compound & space group & functional & highest longitudinal-optic (LO) polar mode frequency [cm^-1] \\
\hline
Ca2YAgS4 & P2/m & r2SCAN & 344 \\